We ran r²SCAN on Y₃Pd₂Cu (P2₁/m) and found that its interband ε2 (0.5 eV) is 69, its interband ε2 (0.75 eV) is 55, its interband ε2 (1 eV) is 35, its interband ε2 (1.25 eV) is 26, its interband ε2 (1.5 eV) is 18 and its interband ε2 (2 eV) is 13. When Sc₄Cd₃Al (P4/mmm) is calculated with r²SCAN, the interband ε2 (3 eV) is 9.9 and the interband ε2 (5 eV) is 7.4. When CaScPd (P4/nmm) is calculated with r²SCAN, the interband ε2 (3 eV) is 6.2 and the interband ε2 (5 eV) is 7.1. We ran r²SCAN on Ca₃MgZn (Cmcm) and found that its interband ε2 (0.5 eV) is 47, its interband ε2 (0.75 eV) is 29, its interband ε2 (1 eV) is 19, its interband ε2 (1.25 eV) is 14, its interband ε2 (1.5 eV) is 9.6 and its interband ε2 (2 eV) is 4.2. When WIrB4 (P-6m2) is calculated with r²SCAN, the interband ε2 (0.5 eV) is 36, the interband ε2 (0.75 eV) is 34, the interband ε2 (1 eV) is 25, the interband ε2 (1.25 eV) is 15, the interband ε2 (1.5 eV) is 12 and the interband ε2 (2 eV) is 9.4. We ran r²SCAN on La₂Ag₂Ga₃ (C2/m) and found that its interband ε2 (3 eV) is 11 and its interband ε2 (5 eV) is 6.6. We ran r²SCAN on Lu₂RhIr (Fm3̄m) and found that its interband ε2 (3 eV) is 6.0 and its interband ε2 (5 eV) is 14. We ran r²SCAN on CaMoB₃ (P2₁/m) and found that its interband ε2 (0.5 eV) is 50, its interband ε2 (0.75 eV) is 43, its interband ε2 (1 eV) is 26, its interband ε2 (1.25 eV) is 21, its interband ε2 (1.5 eV) is 21 and its interband ε2 (2 eV) is 18. We ran r²SCAN on LaCo₃Ni₂ (P6/mmm) and found that its interband ε2 (3 eV) is 14 and its interband ε2 (5 eV) is 8.0. We ran r²SCAN on Ba₂Ag₃ZnGa₄ (P4̄m2) and found that its interband ε2 (0.5 eV) is 68, its interband ε2 (0.75 eV) is 35, its interband ε2 (1 eV) is 35, its interband ε2 (1.25 eV) is 30, its interband ε2 (1.5 eV) is 27 and its interband ε2 (2 eV) is 15. We ran r²SCAN on HfNi₂B₄ (Immm) and found that its interband ε2 (0.5 eV) is 46, its interband ε2 (0.75 eV) is 31, its interband ε2 (1 eV) is 26, its interband ε2 (1.25 eV) is 23, its interband ε2 (1.5 eV) is 28 and its interband ε2 (2 eV) is 20. We ran r²SCAN on Mg₆AuGa₅ (Cmmm) and found that its interband ε2 (0.5 eV) is 126, its interband ε2 (0.75 eV) is 65, its interband ε2 (1 eV) is 27, its interband ε2 (1.25 eV) is 13, its interband ε2 (1.5 eV) is 7.5 and its interband ε2 (2 eV) is 3.8.